LiBa₂AlO₄ (space group P2₁/m) by r²SCAN → average volume per atom 15.3 Å3/atom
AlN glass, boron-for-aluminum substitution, averaged over sites, EF = E_VBM, μ_B from α-rhombohedral B and μ_Al from fcc Al by r²SCAN (remark: the same calculation in HSE06 failed its lab check in oxides; a learned potential made the glass) → E_form for charge state +1 1.96 eV, E_form for charge state 0 1.98 eV, E_form for charge state -1 4.68 eV
Cs₂OsS₄ (space group P2₁/m) by HSE → calculated energy band gap 1.43 eV
YSc2MgAu4 (space group R-3m) by r²SCAN (remark: metallic, and in good metals electrons carry most of the heat) → K/μ 2.59, longitudinal sound velocity 3.74 km/s, transverse speed of sound 1.89 km/s, mean sound speed 2.12 km/s, Debye temperature θD 232 K, κph,min 0.57 W/m·K
Sr3V5O12 (space group I41/acd) by r²SCAN+U → average volume per atom 12.9 Å3/atom
Mg2Si2(BF4)3F9 (space group P3) by r²SCAN → volumetric mass density 2.64 g/cm³, energy above the convex hull of competing phases 67 meV/atom, cohesion energy 5.07 eV/atom
alpha-titanium nitride iodide, interstitial hydrogen, chemical potentials set by the host's decomposition products by r²SCAN+rVV10 with HSE06 band edges → defect formation energy with EF halfway between the VBM and CBM 0.45 eV
MnRhIr2 (space group P4/mmm) by r²SCAN → total magnetic moment per atom 0.00 μ_B/atom
Mn₄FeGe₃ (space group P3̄1m) by r²SCAN → average volume per atom 13.9 Å3/atom
ThMg₂Bi₂(011̄2) (space group P3̄m1) by r²SCAN → surface energy σ 0.43 J/m²
Y₃BiSe₂ (space group P3̄m1) by r²SCAN+rVV10 → dip position in the reflection spectrum 480 nm, reflectivity at the dip 25 %
Tl2SnH5F (space group I4mm) by SevenNet-0 (machine-learned potential) (remark: doubtful: it relaxed to a cell whose proportions differ from the given one's by over 8%) → lowest zone-centre optic mode frequency (negative when imaginary) -302.7 cm^-1